Calculated properties

* K3Y2RhO6 (space group C2/m): r²SCAN energy above hull 60 meV/atom, cohesive energy 5.15 eV/atom, density 4.63 g/cm³
* Cs2S2O6 (space group P63mc): r²SCAN energy above hull 18 meV/atom, cohesive energy 4.22 eV/atom, density 3.47 g/cm³; vs lab value: Cs2S2O6 (hexagonal K1_2, P6322): density 3.49 g/cm³
* Tl3Ho2ScSe6 (space group C2/m): r²SCAN+rVV10 (remark: 4f levels left out) energy above hull 4 meV/atom, density 7.41 g/cm³, formation energy with spin-orbit coupling -1.519 eV/atom
* Li6Nd(BO3)3 (space group P21/c): r²SCAN (remark: 4f levels left out) energy above hull 6 meV/atom, density 3.08 g/cm³
* Ba4CaMg3 (space group Pmmm): r²SCAN energy above hull 54 meV/atom, cohesive energy 1.93 eV/atom, density 3.07 g/cm³
* Ca(BC4N4)2·3H2O (space group P-1): r²SCAN+rVV10 energy above hull 431 meV/atom, cohesive energy 5.25 eV/atom, density 1.42 g/cm³
* SrLaZnRuO6 (space group Pc): r²SCAN energy above hull 0.0 meV/atom, cohesive energy 5.44 eV/atom, density 6.56 g/cm³
* K2PuI4Cl2 (space group C2/m): r²SCAN+U energy above hull 76 meV/atom, density 4.14 g/cm³
* BaCa2MoO6 (space group R-3): r²SCAN energy above hull 118 meV/atom, cohesive energy 5.71 eV/atom, density 4.10 g/cm³
* RbCo(SO4)2 (space group C2/m): r²SCAN+U energy above hull 0.0 meV/atom, density 3.28 g/cm³
* LiYSiO4 (space group P21/c): r²SCAN energy above hull 0.0 meV/atom, cohesive energy 6.37 eV/atom, density 3.76 g/cm³
* K8Sb2Te (space group Immm): r²SCAN+rVV10 energy above hull 2 meV/atom, cohesive energy 2.13 eV/atom, density 2.64 g/cm³, formation energy with spin-orbit coupling -0.725 eV/atom
* LuMoO4 (space group C2/c): r²SCAN+U energy above hull 0.0 meV/atom, density 7.90 g/cm³
* RaCdOSe (space group P63mc): r²SCAN+rVV10 energy above hull 0.0 meV/atom, cohesive energy 3.95 eV/atom, density 6.83 g/cm³, formation energy with spin-orbit coupling -1.809 eV/atom
* NbI4 (space group Cmc21): r²SCAN+rVV10 energy above hull 0.0 meV/atom, cohesive energy 3.09 eV/atom, density 5.52 g/cm³, formation energy with spin-orbit coupling -0.562 eV/atom; vs lab value: density 5.6 g/cm³, formation enthalpy -260 kJ/mol
* SrSeS2 (space group C2/c): r²SCAN+rVV10 energy above hull 99 meV/atom, cohesive energy 3.85 eV/atom, density 3.49 g/cm³
* Ca8PdN4 (space group F-43m): r²SCAN energy above hull 82 meV/atom, cohesive energy 3.88 eV/atom, density 2.75 g/cm³
* CuFeIrO6 (space group C2/c): r²SCAN+U energy above hull 131 meV/atom, density 7.17 g/cm³, formation energy with spin-orbit coupling -0.893 eV/atom
* YAs3S6 (space group P21/m): r²SCAN+rVV10 energy above hull 43 meV/atom, cohesive energy 3.89 eV/atom, density 3.76 g/cm³
* CrMoO4F (space group P4/nmm): r²SCAN+U energy above hull 21 meV/atom, density 4.18 g/cm³
* C2H7N9O3 (space group P-1): r²SCAN+rVV10 energy above hull 389 meV/atom, cohesive energy 4.12 eV/atom, density 1.87 g/cm³
* Rb3Cl2F (space group Immm): r²SCAN+rVV10 energy above hull 49 meV/atom, cohesive energy 3.44 eV/atom, density 3.16 g/cm³
* UOBr3 (space group C2/m): r²SCAN+rVV10 energy above hull 0.0 meV/atom, cohesive energy 4.69 eV/atom, density 5.84 g/cm³, formation energy with spin-orbit coupling -2.060 eV/atom; vs lab value: UOBr3 (phase not stated): formation enthalpy -236 kcal/mol, or -2.047 eV/atom (298 K)
* RbAtF2 (space group R-3m): r²SCAN energy above hull 64 meV/atom, density 4.65 g/cm³, formation energy with spin-orbit coupling -2.048 eV/atom
* SrV4O8 (space group C2/m): r²SCAN+U energy above hull 86 meV/atom, density 3.93 g/cm³
* HgTi2Br6 (space group C2/m): r²SCAN+U+rVV10 energy above hull 83 meV/atom, density 4.04 g/cm³, formation energy with spin-orbit coupling -1.176 eV/atom
* Cs2Pa2S5 (space group Cmce): r²SCAN+rVV10 energy above hull 0.0 meV/atom, cohesive energy 5.26 eV/atom, density 6.00 g/cm³, formation energy with spin-orbit coupling -1.860 eV/atom
* K2MnBr4Cl2 (space group I4/mmm): r²SCAN+U+rVV10 energy above hull 62 meV/atom, density 3.49 g/cm³
* Bi2MgO4 (space group C2/m): r²SCAN energy above hull 49 meV/atom, cohesive energy 4.24 eV/atom, density 7.99 g/cm³, formation energy with spin-orbit coupling -1.600 eV/atom
* Rb3K3CrI8 (space group C2/m): r²SCAN+U+rVV10 energy above hull 41 meV/atom, density 3.41 g/cm³, formation energy with spin-orbit coupling -1.422 eV/atom
* HgAs2O6 (space group P-31m): r²SCAN energy above hull 0.0 meV/atom, cohesive energy 3.72 eV/atom, density 7.16 g/cm³, formation energy with spin-orbit coupling -1.130 eV/atom
* CoFeSbO6 (space group P-31c): r²SCAN+U energy above hull 117 meV/atom, density 5.99 g/cm³, formation energy with spin-orbit coupling -1.347 eV/atom